[r²SCAN] thermessaite (AlF3K2O4S): electric field gradient V_zz at K = -1.68 ×10²¹ V/m², electric field gradient asymmetry η at the potassium nucleus = 0.89, absolute value of eQV_zz/h at the potassium nucleus = 2.44 MHz, K NQR frequency ν_NQR (highest line) = 1.37 MHz, electric field gradient V_zz at Al = -2.49 ×10²¹ V/m², electric field gradient asymmetry η at the aluminum nucleus = 0.46
[r²SCAN] Gd/InGaAs2(001) stack: interface energy per unit area = -3.56 J/m^2
[r²SCAN+U+rVV10] trigonal Cl6NaPuV in P-31c, #163: saturation magnetization = 0.15 T
[r²SCAN with HSE06 band edges] monoclinic strontium thiocyanate in C2/c, #15, S_N defect: luminescence band width at 300 K for capture of an electron by the defect with charge +1 = 0.55 eV
[r²SCAN+rVV10] monoclinic Bi4MnSe7 in C2/m, #12: volume per atom = 27.4 Å³/atom
[vdW-DF2] spinel CoCr2O4 in Fd-3m: net spin moment = 0.43 μB/atom [experimental value: saturation moment per atom = 0.0257 μB (spinel)]
[r²SCAN] orthorhombic strontium monogermanide in Pnma, #62: imaginary part of the dielectric constant due to interband transitions at 3 eV = 12, imaginary part of the dielectric constant due to interband transitions at 5 eV = 6.7
[LAK] 1T-vanadium diselenide: net spin moment = 0.35 μB/atom
[r²SCAN+rVV10] hexagonal C(0001) grown on Ca3GeO(110): shortest interfacial contact distance = 2.33 Å, interface dipole potential step ΔV = 1.70 eV
[HSE06] InGaZnO4 in P2/m, W on In's site next to a vacancy of In, an ordered alloy: binding energy for E_F at the CBM (energy released on pairing) = 2.46 eV
[SCAN] cubic perovskite potassium manganese chloride, P = 4 GPa: net spin moment = 0.00 μB/atom
[r²SCAN with HSE06 band edges] CdZnGe2P4 in I-4, O on P's site: 0–0 transition energy for hole capture starting from charge state -1 = 0.93 eV, lattice reorganization energy λ (h⁺ capture, initial q = -1) = 0.27 eV, mean phonon energy ħω for hole capture at q = -1 = 26 meV, lower bound on the HR factor for hole capture at charge -1 = 10.4, classical barrier ΔE_b for non-radiative hole capture in the -1 charge state = 0.41 eV, emission maximum assuming radiative hole capture by a center of charge -1 = 0.66 eV
[r²SCAN+rVV10 with HSE06 band edges] NiSb(10-11)/AlGaAs2(001) [zincblende (100)] contact (remark: this method failed a lab check: a barrier's change between two metals on one substrate): Schottky barrier to the conduction band = 0.84 eV, Schottky barrier to the valence band = 0.91 eV
[r²SCAN] Mo0.64Si0.28B0.08 amorphous alloy (remark: a learned potential made the glass): material density = 8.122 g/cc, mean coordination number (MCN) = 11.98, bond length averaged over all bonds = 2.741 Å, formation energy E_f = -0.074 eV/atom
[r²SCAN] germanium-III, Pb_Ge defect (site 1 of 2), on 1 of 48 sublattice sites: calculated largest eigenvalue gap in the neighborhood of the Fermi level = 0.540 eV, calculated occupied-unoccupied gap = 0.540 eV
[r²SCAN with HSE06 band edges] tetragonal CaCuN in P4_2/mmc, #131, Si_N defect, in the growth limit that most favours this defect (remark: further charges may be stable): formation energy ΔE_f with the Fermi level at the center of the bandgap = 6.04 eV